First-principles data

crystal	space group	functional	remark	result	measured
GeSi3O8	P3221	r2SCAN meta-GGA	-	energy above the convex hull 22 meV/atom; cohesive energy per atom 6.08 eV/atom; mass per unit volume 3.07 g cm⁻³	-
AsBaF₇	P1̄, no. 2	r2SCAN meta-GGA	-	energy above the convex hull 0.0 meV/atom; cohesive energy per atom 4.24 eV/atom; mass per unit volume 4.54 g cm⁻³	-
Bi₁₂FeO₂₀	I222, no. 23	r2SCAN+U	-	energy above the convex hull 18 meV/atom; mass per unit volume 9.02 g cm⁻³; E_form (SOC) -1.210 eV/atom	-
CdNpO₆Sc	P3̄1c, no. 163	r2SCAN meta-GGA	-	energy above the convex hull 77 meV/atom; cohesive energy per atom 5.59 eV/atom; mass per unit volume 6.70 g cm⁻³; E_form (SOC) -2.692 eV/atom	-
AmCr₂F₁₂	P1̄, no. 2	r2SCAN+U+rVV10	-	energy above the convex hull 45 meV/atom; mass per unit volume 4.92 g cm⁻³; E_form (SOC) -2.889 eV/atom	-
CeMnNa₂Se₄	P2/m, no. 10	r2SCAN meta-GGA	-	energy above the convex hull 26 meV/atom; cohesive energy per atom 3.90 eV/atom; mass per unit volume 4.70 g cm⁻³	-
Cs₂F₆HoRb	P2₁/c, no. 14	r2SCAN meta-GGA	4f levels left out	energy above the convex hull 0.0 meV/atom; mass per unit volume 4.73 g cm⁻³	-
cadmium sulfite-II	P2₁/c, no. 14	r2SCAN meta-GGA	-	energy above the convex hull 112 meV/atom; cohesive energy per atom 3.86 eV/atom; mass per unit volume 4.29 g cm⁻³	-
Eu₂Ge₂Se₅	P2₁/c, no. 14	r2SCAN+rVV10	-	energy above the convex hull 0.0 meV/atom; cohesive energy per atom 4.16 eV/atom; mass per unit volume 6.09 g cm⁻³	density 5.96 g/cm³ (monoclinic, powder, calculated from X-ray cell)
LiSe₂SnTl	C2/m, no. 12	r2SCAN+rVV10	-	energy above the convex hull 29 meV/atom; cohesive energy per atom 3.29 eV/atom; mass per unit volume 6.01 g cm⁻³; E_form (SOC) -0.690 eV/atom	-
CeNa₂O₄V	P2/m, no. 10	r2SCAN+U	-	energy above the convex hull 108 meV/atom; mass per unit volume 4.88 g cm⁻³	-
Cl₇In₃Zr	Cm, no. 8	r2SCAN+rVV10	-	energy above the convex hull 43 meV/atom; cohesive energy per atom 3.63 eV/atom; mass per unit volume 3.37 g cm⁻³	-
FrSmZnSe3	Cmcm	r2SCAN+rVV10	4f levels left out	energy above the convex hull 0.0 meV/atom; mass per unit volume 5.99 g cm⁻³; E_form (SOC) -1.626 eV/atom	-
Ba₃CuO₈Ti₂	C2/m, no. 12	r2SCAN meta-GGA	-	energy above the convex hull 76 meV/atom; cohesive energy per atom 5.90 eV/atom; mass per unit volume 5.36 g cm⁻³	-
Mg3IrH5	C2	r2SCAN meta-GGA	-	energy above the convex hull 16 meV/atom; cohesive energy per atom 3.03 eV/atom; mass per unit volume 4.57 g cm⁻³; E_form (SOC) -0.368 eV/atom	-
Ag₂Br₆CdNa₂	C2/m, no. 12	r2SCAN+rVV10	-	energy above the convex hull 21 meV/atom; cohesive energy per atom 2.79 eV/atom; mass per unit volume 4.93 g cm⁻³	-
Y2MnO2Se2	P-4m2	r2SCAN meta-GGA	-	energy above the convex hull 17 meV/atom; cohesive energy per atom 5.87 eV/atom; mass per unit volume 5.27 g cm⁻³	-
LaNaS₄Sr₂	P2/m, no. 10	r2SCAN+rVV10	-	energy above the convex hull 25 meV/atom; cohesive energy per atom 4.98 eV/atom; mass per unit volume 3.70 g cm⁻³	-
Rb3CmP2S8	P21	r2SCAN+rVV10	-	energy above the convex hull 0.0 meV/atom; cohesive energy per atom 3.98 eV/atom; mass per unit volume 3.69 g cm⁻³; total magnetic moment 7 μB per formula unit; E_form (SOC) -1.240 eV/atom	-
Cl₈CsH₂Pa	P1̄, no. 2	r2SCAN+rVV10	-	energy above the convex hull 8 meV/atom; cohesive energy per atom 3.65 eV/atom; mass per unit volume 3.36 g cm⁻³; E_form (SOC) -1.757 eV/atom	-
As₄CdIn₂Si	I4̄2m, no. 121	r2SCAN+rVV10	-	energy above the convex hull 4 meV/atom; cohesive energy per atom 3.23 eV/atom; mass per unit volume 5.38 g cm⁻³	-
Bi₃SbSr₆	P2₁/c, no. 14	r2SCAN+rVV10	-	energy above the convex hull 89 meV/atom; cohesive energy per atom 3.27 eV/atom; mass per unit volume 4.98 g cm⁻³; E_form (SOC) -1.051 eV/atom	-
La2(CN2)NCl	Cmmm	r2SCAN meta-GGA	-	energy above the convex hull 0.0 meV/atom; cohesive energy per atom 6.05 eV/atom; mass per unit volume 4.77 g cm⁻³	-
As₆F₄₆Nd₂Xe₅	C2/m, no. 12	r2SCAN+rVV10	4f levels left out	energy above the convex hull 0.0 meV/atom; mass per unit volume 3.90 g cm⁻³; E_form (SOC) -2.221 eV/atom	-
NiO₆PoRa₂	R3̄m, no. 166	r2SCAN+U	-	energy above the convex hull 0.0 meV/atom; mass per unit volume 8.79 g cm⁻³; E_form (SOC) -1.834 eV/atom	-
C₅H₁₁ClN₄O	P2₁, no. 4	r2SCAN+rVV10	-	energy above the convex hull 266 meV/atom; cohesive energy per atom 4.18 eV/atom; mass per unit volume 1.54 g cm⁻³	-
CsGeRbTe₃	C2/m, no. 12	r2SCAN+rVV10	-	energy above the convex hull 23 meV/atom; cohesive energy per atom 2.97 eV/atom; mass per unit volume 4.38 g cm⁻³; E_form (SOC) -0.775 eV/atom	-
Lu2CI2	R-3m	r2SCAN+rVV10	-	energy above the convex hull 0.0 meV/atom; cohesive energy per atom 5.13 eV/atom; mass per unit volume 8.11 g cm⁻³; E_form (SOC) -1.159 eV/atom	-
I₂Pb₃Se₂	C2/m, no. 12	r2SCAN+rVV10	-	energy above the convex hull 26 meV/atom; cohesive energy per atom 3.19 eV/atom; mass per unit volume 6.85 g cm⁻³; E_form (SOC) -0.572 eV/atom	-
Rb4CrS4	P42/nmc	r2SCAN+rVV10	-	energy above the convex hull 16 meV/atom; cohesive energy per atom 3.40 eV/atom; mass per unit volume 3.05 g cm⁻³	-
CrIn₂O₈W	Cmmm, no. 65	r2SCAN+U	-	energy above the convex hull 73 meV/atom; mass per unit volume 7.02 g cm⁻³	-
In2Se5	Cc	r2SCAN+rVV10	-	energy above the convex hull 19 meV/atom; cohesive energy per atom 3.15 eV/atom; mass per unit volume 5.35 g cm⁻³	-